Calculated properties

compound, symmetry, system, theory, remark, result
rhombohedral lanthanum gadolinium oxide LaGdO2, R-3m, -, r²SCAN, "metallic, and in good metals electrons carry most of the heat", bulk-to-shear modulus ratio 1.54; longitudinal acoustic velocity 5.20 km/s; shear wave velocity 3.07 km/s; Debye sound velocity vD 3.40 km/s; ΘD 402 K; minimum lattice thermal conductivity κ_min 1.0 W/m·K
orthorhombic cesium barium neptunium oxide CsBa2NpO5, Immm, -, r²SCAN+U, -, Np–O nearest-neighbor distance 2.13 angstrom; Ba–O nearest-neighbor distance 2.61 angstrom; Cs–O nearest-neighbor distance 3.34 angstrom
matlockite-type BaIF, -, -, r²SCAN+rVV10, without LO-TO splitting, top zone-centre optical mode 252 cm-1
trigonal lithium chromium tin chloride LiCrSnCl6, P-31c, -, r²SCAN+U, -, electron effective mass in the ab plane 2.9 m0; c-axis electron effective mass 1.7 m0
tetragonal Hf-Ti-Mo-Pt compound HfTi3Mo2Pt2, I4mm, (110) in-plane biaxial strain of +1.2%, r²SCAN, -, average DOS within approximately ±0.2 eV of the Fermi level 0.613 states/eV per atom; strain energy per atom 3.597 meV per atom; average of the two in-plane principal stresses (tension taken as positive) 3.072 GPa
Hg0.0625Mg0.9375S0.6875Se0.3125/Hg0.5Zn0.5S0.625Se0.375 on GaAs(001), -, -, HSE06 + SOC, -, electron barrier from Hg0.0625Mg0.9375S0.6875Se0.3125 into Hg0.5Zn0.5S0.625Se0.375 -1.272 eV; hole barrier from Hg0.0625Mg0.9375S0.6875Se0.3125 into Hg0.5Zn0.5S0.625Se0.375 -0.907 eV; calculated Eg(Hg0.0625Mg0.9375S0.6875Se0.3125) 3.421 eV; calculated Eg(Hg0.5Zn0.5S0.625Se0.375) 1.242 eV
Ba3Au2Ga2, Immm, -, r²SCAN, -, average volume per atom 31.7 Å³ per atom
orthorhombic La3SiN, Pnma, -, r²SCAN+rVV10, -, average volume per atom 24.9 Å³ per atom
SrCaO2, P4/mmm, -, r²SCAN, -, cV(298 K) 0.548 kJ/(kg K)
LaY2P, R-3m, -, r²SCAN+rVV10, -, hyperbolic bandwidth 0.00 eV; mean imaginary part of the interband dielectric function from 800 to 2500 nm 30
AuAlS2, Pccm, -, r²SCAN+rVV10, -, c-axis electron effective mass 0.27 m0; electron effective mass along b 0.33 m0; electron effective mass along the a axis 1.1 m0
LiNd4AgO8, Cmmm, -, r²SCAN shifted to the HSE06 gap, 4f levels left out, calculated onset energy in excess of the band gap Eg 0.63 eV; direct absorption onset at α = 10 μm⁻¹ 3.42 eV; direct optical absorption coefficient α at λ = 589 nm 0.00 per μm; η_max of an ideal 0.5 μm thick solar cell (direct transitions only) 5.8 %
orthorhombic In4GaP4Sb, Imm2, -, HSE06, -, E_f -0.29 eV atom⁻¹
tetragonal lead zinc selenide PbZnSe2, I-42d, -, PBEsol, doubtful: it relaxed to a cell whose proportions differ from the given one's by over 8%, E_f -0.44 eV atom⁻¹
tetragonal Fe-Rh compound Fe4Rh, I4/m, "double counting: fixed, bands: pbesol, kelvin: 600", PBEsol+DMFT at 600 K with a fixed double counting, -, "DMFT magnetic-ion character of the band-edge states (lesser of the two edge values, 0 if there is no gap or a broad band defines it) 0.00 %; mean persistent Fe moment (DMFT) 2.22 μ_B"
monoclinic RbKSb2S4, C2, (001) in-plane biaxial strain of +0.8%, PET-OMat-S+D3(BJ) (machine-learned potential), -, min. optical phonon freq. at Γ (imag. as negative) 44.47 cm-1
amorphous Si0.68Al0.26Ti0.06OxNy (N/(N+O) = 0.09), -, -, a learned potential, -, dens. 2.441 g/cc; atom density 71.56 atoms/nm³; mean coordination number (CN) of cations 4.075
monoclinic Ca-Au-Zn-In compound Ca2Au2ZnIn3, Cm, -, r²SCAN, "metallic, and in good metals electrons carry most of the heat", bulk-to-shear modulus ratio 2.01; longitudinal acoustic velocity 3.69 km/s; shear wave velocity 2.02 km/s; Debye sound velocity vD 2.25 km/s; ΘD 237 K; minimum lattice thermal conductivity κ_min 0.54 W/m·K
Ca2MgPuO6, P21/c, -, r²SCAN+U, -, electric field gradient Vzz at Ca -2.52 ×10²¹ V/m²; asymmetry parameter η of the Ca EFG tensor 0.51; size of the Ca NMR quadrupolar coupling CQ 2.49 MHz; Ca NQR frequency ν_NQR (highest line) 0.518 MHz; electric field gradient Vzz at Mg 0.32 ×10²¹ V/m²; asymmetry parameter η of the Mg EFG tensor 0.37
tetragonal magnesium rhodium gallium silicide Mg2Rh4GaSi, P4/mmm, -, MACE-MPA-0 (machine-learned potential), -, Voigt–Reuss–Hill shear modulus 79.30 GPa; VRH Young's modulus 205.8 GPa; single-crystal elastic constant C11 279.1 GPa; single-crystal elastic constant C12 113.5 GPa; single-crystal elastic constant C13 119.3 GPa; single-crystal elastic constant C33 260.8 GPa
SrIn2Sn3, C2/c, -, r²SCAN, -, size of the In NMR quadrupolar coupling CQ 172 MHz; In NQR frequency ν_NQR (highest line) 28.3 MHz
beta-NaFeO2-type MgSnN2, -, -, Boltzmann equation in the hybrid HSE06, -, "proportion of lattice thermal conductivity due to interband phonon tunnelling at 300 K (Boltzmann transport, HSE06) 0.20 %; κL,max/κL,min at 300 K (HSE06, BTE) 1.09; lattice thermal conductivity along the least conductive direction at 300 K (BTE, HSE06) 44.81 W/m·K; HSE06-BTE average phonon linewidth normalized by frequency at 300 K 0.36 %; direction-averaged lattice thermal conductivity κ_lat at 300 K from the HSE06 phonon BTE 46.67 W/m·K; isotropically averaged κph for 20 nm grains at 300 K at the HSE06 level 5.7 W/m·K"
tetragonal Mn-Pd compound Mn11Pd21, P4/mmm, -, r²SCAN, -, first moment of the normalized manganese partial phonon density of states 171 cm-1; first moment of the normalized palladium partial phonon density of states 138 cm-1
rhombohedral lanthanum silver oxide LaAgO2, R-3m, -, r²SCAN, -, Ag 4d orbital occupancy per atom 9.7; Ag 4d-band center vs. VBM (occupied states) -2.36 eV; La 5d orbital occupancy per atom 1.2; La 5d-band center vs. VBM (occupied states) -2.13 eV; La 4f orbital occupancy per atom 0.2; La 4f-band center vs. VBM (occupied states) -1.07 eV